First-principles data

| formula | symmetry | method | net magnetization [μB per atom] |
|---|---|---|---|
| rhombohedral Cu₄KAs₂ | R-3m | DFT-r2SCAN | 0.00 |